DFT results

Within HSE, hexagonal lanthanum nitride (LaN) in P6_3/mmc, No. 194 is found to have a theoretical band gap of 1.21 eV.
orthorhombic F2 O4 Rb5 Ru1 in Amm2, No. 38 was studied in HSE, where its theoretical band gap equals 1.80 eV.
cubic cesium arsenide (Cs3As) in Fm-3m, No. 225 was studied in PBEsol0, where its theoretical band gap equals 2.08 eV.
Within r²SCAN+SOC, the (101) surface plane of tetragonal PdAgSn4 intermetallic in P4/mmm, No. 123 (d_slab = 7.6 Å) is found to have a theoretical band gap of 0.00 eV.